Computed values

formula & space group & theory & cell volume V (Z = 2) [Å³] \\
\hline
TaWC2 & P-6m2 & DFT (PBEsol) & 86.11 \\